First-principles data

[HSE12s] CrV₅ in P6₃/mmc, neutral missing vanadium atom (Va_V) (16-fold site), 36 atoms/cell: density of electronic states g(E) within roughly 0.4 eV on either side of the Fermi level = 0.652 states/eV per atom